Y10NiCd3 [P63/mmc] | r²SCAN | electronic density of states at the Fermi level N(E_F) 0.65 per eV per atom
WO3 [P63] | r²SCAN | net spin moment 0.0 μB/atom
Cs4OsO6 [R-3c] | r²SCAN | in-plane electron effective mass m*_ab 4.5 mₑ | effective electron mass in the c direction 2.5 mₑ
Nb2GaTe4 [No. 12] | r2SCAN+rVV10 | shortest Nb–Te distance 2.76 Å | shortest Ga–Te distance 3.05 Å
Hg3SSe2 [No. 9] | r²SCAN | formation energy per atom -0.2 eV per atom
Sn2CuMgBa [No. 119] | r²SCAN | mean Bader charge on barium atoms 1.25 e | mean Bader charge on magnesium atoms 1.48 e | mean Bader charge on copper atoms -0.30 e | mean Bader charge on tin atoms -1.21 e
TaZr in contact with a-SiO2 | r2SCAN with HSE06 band edges (remark: a learned potential made the glass; doubtful) | p-type Schottky barrier height 5.571 eV
RhLa4PS2 [No. 10] | r2SCAN+rVV10 | La-5d N(E_F) per eV per La atom 1.13 | La-4f N(E_F) per eV per La atom 0.10 | Rh-4d N(E_F) per eV per Rh atom 0.43 | P-3p N(E_F) per eV per P atom 0.10 | S-3p N(E_F) per eV per S atom 0.046